Calculated properties

| compound | space group | functional | result |
|---|---|---|---|
| Ge2SSe | P2_1/m, #11 | rev-vdW-DF2 | unit cell volume (8 atoms) 177.5 Å³ |
| Sc6P3Sb2Bi | C2/m, #12 | PET-MAD-S 1.6 (machine-learned potential) | unit cell volume 531.3 Å³; number of formula units Z 2 |
| Co4VHf3 | P4/mmm, #123 | SevenNet-l3i5 (machine-learned potential) | unit cell volume 118.7 Å³; number of atoms in the cell 8 |
| Zr2Hf2S7Se | P3m1, #156 | HSE06+D3 | unit cell volume 280.0 Å³; number of formula units Z 1; volume per atom 23.33 Å³ |